Computed values

Task: estimate the ensemble Monte Carlo (on r2SCAN's valleys corrected by HSE06) result for tetragonal Mg₂HgIn₂SnGe₂P₈ (P4̄) (bands: hse06, direction: fastest, kelvin: 300, field: 100, length: 50).
Answer: electron mobility parallel to the electric field (Monte Carlo) 2000 cm²/(V s)